Calculated properties

formula & symmetry & functional & largest lasting moment of a d shell in the paramagnet [μB] & largest instantaneous moment of a d shell [μB] & mass enhancement of the quasiparticles \\
\hline
Rh2NiSe6 & P-1 & PBEsol+DMFT & 0.172 & 1.211 & 1.184 \\
YCoNiAs2 & P4/nmm & PBEsol+DMFT & 0.096 & 1.350 & 1.250 \\
La2Ni2Ga & P4/mbm & PBEsol+DMFT & 0.057 & 1.004 & 1.155 \\
MnRuAl & P4/nmm & PBEsol+DMFT & 0.484 & 2.039 & 1.402 \\